DFT results

K3VS4 in I-43m by r2SCAN+rVV10 => mass fraction released as S in the first step 7.2 %
Sn₂Tl₂S₅ in C2/c by r2SCAN+rVV10 => mass fraction released as S in the first step 2.0 %